Sc₄GeTe₄ [#12] | HSE06 + spin-orbit coupling | undoped conductivity over relaxation time (third, 300 K): 24 ×10¹⁸ per Ω m s | undoped conductivity over relaxation time (third, 600 K): 26 ×10¹⁸ per Ω m s | undoped conductivity over relaxation time (third, 900 K): 29 ×10¹⁸ per Ω m s
Ti₃SnO₇ [#11] | r2SCAN + spin-orbit coupling | undoped conductivity over relaxation time (900 K): 0.00042 ×10¹⁸ per Ω m s
ordered ZnSn₀.₅Si₀.₅P₂ [#82] | HSE06 + spin-orbit coupling | undoped conductivity over relaxation time (900 K): 4.5e-05 ×10¹⁸ per Ω m s
KSmTe2 [R-3m] | r2SCAN + spin-orbit coupling | undoped conductivity over relaxation time (a, 600 K): 5.4e-05 ×10¹⁸ per Ω m s | undoped conductivity over relaxation time (a, 900 K): 0.0053 ×10¹⁸ per Ω m s | undoped conductivity over relaxation time (c, 600 K): 1.6e-05 ×10¹⁸ per Ω m s | undoped conductivity over relaxation time (c, 900 K): 0.0016 ×10¹⁸ per Ω m s
SrAg₂SnSe₄ [#23] | r2SCAN + spin-orbit coupling (remark: The undoped crystal's own electrons and holes change the coefficient by 10 μV/K or more up to 10¹⁸ per cm³ at 300 K, up to 10¹⁹ at 600 K and up to 10¹⁹ at 900 K, and the second set's often at heavier doping and lower temperature too. Those values hang on the gap, and on giving electrons and holes the same relaxation time. r2SCAN usually makes a gap too narrow. HSE06 gives these bands a gap of 0.62 eV) | undoped conductivity over relaxation time (300 K): 0.019 ×10¹⁸ per Ω m s | undoped conductivity over relaxation time (600 K): 0.34 ×10¹⁸ per Ω m s | undoped conductivity over relaxation time (900 K): 1.1 ×10¹⁸ per Ω m s
wurtzite gallium antimonide [#186] | r2SCAN + spin-orbit coupling (remark: The undoped crystal's own electrons and holes change the coefficient by 10 μV/K or more up to 10¹⁹ per cm³ at 600 K and up to 10¹⁹ at 900 K, and the second set's often at heavier doping and lower temperature too. Those values, of which some even have their sign reversed, hang on the gap, and on giving electrons and holes the same relaxation time. r2SCAN usually makes a gap too narrow. HSE06 gives these bands a gap of 0.50 eV) | undoped conductivity over relaxation time (a, 300 K): 0.016 ×10¹⁸ per Ω m s | undoped conductivity over relaxation time (a, 600 K): 0.39 ×10¹⁸ per Ω m s | undoped conductivity over relaxation time (a, 900 K): 1.5 ×10¹⁸ per Ω m s | undoped conductivity over relaxation time (c, 300 K): 0.0027 ×10¹⁸ per Ω m s | undoped conductivity over relaxation time (c, 600 K): 0.097 ×10¹⁸ per Ω m s | undoped conductivity over relaxation time (c, 900 K): 0.61 ×10¹⁸ per Ω m s
AuSnAs [#5] | HSE06 + spin-orbit coupling | undoped conductivity over relaxation time (best conducting, 300 K): 0.14 ×10¹⁸ per Ω m s | undoped conductivity over relaxation time (best conducting, 600 K): 2.1 ×10¹⁸ per Ω m s | undoped conductivity over relaxation time (best conducting, 900 K): 7.7 ×10¹⁸ per Ω m s | undoped conductivity over relaxation time (second, 300 K): 0.076 ×10¹⁸ per Ω m s | undoped conductivity over relaxation time (second, 600 K): 1.2 ×10¹⁸ per Ω m s | undoped conductivity over relaxation time (second, 900 K): 4.3 ×10¹⁸ per Ω m s
HfTi₂Ni₃PdAs₄ [#6] | r2SCAN + spin-orbit coupling (remark: The undoped crystal's own electrons and holes change the coefficient by 10 μV/K or more up to 10²⁰ per cm³ at 300 K, up to 10²¹ at 600 K and up to 10²¹ at 900 K, and the second set's often at heavier doping and lower temperature too. Those values, of which some even have their sign reversed, hang on the overlap, and on giving electrons and holes the same relaxation time. r2SCAN can close a real gap. HSE06 gives these bands no gap) | undoped conductivity over relaxation time (third, 300 K): 7.3 ×10¹⁸ per Ω m s | undoped conductivity over relaxation time (third, 600 K): 9.8 ×10¹⁸ per Ω m s | undoped conductivity over relaxation time (third, 900 K): 11 ×10¹⁸ per Ω m s
Ca₃In₂As₄ [#58] | HSE06 + spin-orbit coupling | undoped conductivity over relaxation time (600 K): 0.00063 ×10¹⁸ per Ω m s | undoped conductivity over relaxation time (900 K): 0.017 ×10¹⁸ per Ω m s
AgCuGeSe₃ [#9] | r2SCAN + spin-orbit coupling (remark: The undoped crystal's own electrons and holes change the coefficient by 10 μV/K or more up to 10¹⁹ per cm³ at 300 K, up to 10²⁰ at 600 K and up to 10²⁰ at 900 K, and the second set's often at heavier doping and lower temperature too. Those values, of which some even have their sign reversed, hang on the gap, and on giving electrons and holes the same relaxation time. r2SCAN usually makes a gap too narrow. HSE06 gives these bands a gap of 0.41 eV) | undoped conductivity over relaxation time (third, 300 K): 0.27 ×10¹⁸ per Ω m s | undoped conductivity over relaxation time (third, 600 K): 1.3 ×10¹⁸ per Ω m s | undoped conductivity over relaxation time (third, 900 K): 2.5 ×10¹⁸ per Ω m s
Mg₂ZnN₂ [#139] | HSE06 + spin-orbit coupling | undoped conductivity over relaxation time (900 K): 0.0075 ×10¹⁸ per Ω m s
YAgTe₂ [#113] | HSE06 + spin-orbit coupling | undoped conductivity over relaxation time (a, 900 K): 0.0011 ×10¹⁸ per Ω m s | undoped conductivity over relaxation time (c, 900 K): 0.0017 ×10¹⁸ per Ω m s
orthorhombic dicalcium stannide | HSE06 + spin-orbit coupling | undoped conductivity over relaxation time (c, 300 K): 0.00062 ×10¹⁸ per Ω m s | undoped conductivity over relaxation time (c, 600 K): 0.089 ×10¹⁸ per Ω m s | undoped conductivity over relaxation time (c, 900 K): 0.58 ×10¹⁸ per Ω m s
BaMg₄Si₃ [#123] | r2SCAN + spin-orbit coupling (remark: The undoped crystal's own electrons and holes change the coefficient by 10 μV/K or more up to 10²¹ per cm³ at 300 K, up to 10²¹ at 600 K and up to 10²¹ at 900 K, and the second set's often at heavier doping and lower temperature too. Those values hang on the overlap, and on giving electrons and holes the same relaxation time. r2SCAN can close a real gap. HSE06 gives these bands no gap) | undoped conductivity over relaxation time (a, 300 K): 42 ×10¹⁸ per Ω m s | undoped conductivity over relaxation time (a, 600 K): 48 ×10¹⁸ per Ω m s | undoped conductivity over relaxation time (a, 900 K): 56 ×10¹⁸ per Ω m s | undoped conductivity over relaxation time (c, 300 K): 19 ×10¹⁸ per Ω m s | undoped conductivity over relaxation time (c, 600 K): 20 ×10¹⁸ per Ω m s | undoped conductivity over relaxation time (c, 900 K): 23 ×10¹⁸ per Ω m s
CuInZrSe₂S [#63] | HSE06 + spin-orbit coupling | undoped conductivity over relaxation time (a, 600 K): 0.0036 ×10¹⁸ per Ω m s | undoped conductivity over relaxation time (a, 900 K): 0.10 ×10¹⁸ per Ω m s | undoped conductivity over relaxation time (b, 600 K): 0.0025 ×10¹⁸ per Ω m s | undoped conductivity over relaxation time (b, 900 K): 0.062 ×10¹⁸ per Ω m s | undoped conductivity over relaxation time (c, 600 K): 0.0019 ×10¹⁸ per Ω m s | undoped conductivity over relaxation time (c, 900 K): 0.051 ×10¹⁸ per Ω m s
Zr₂Ni₂GaSb [#122] | r2SCAN + spin-orbit coupling (remark: The undoped crystal's own electrons and holes change the coefficient by 10 μV/K or more up to 10¹⁸ per cm³ at 600 K and up to 10²⁰ at 900 K, and the second set's often at heavier doping and lower temperature too. Those values, of which some even have their sign reversed, hang on the gap, and on giving electrons and holes the same relaxation time. HSE06 gives these bands a gap of 0.71 eV) | undoped conductivity over relaxation time (600 K): 0.021 ×10¹⁸ per Ω m s | undoped conductivity over relaxation time (900 K): 0.37 ×10¹⁸ per Ω m s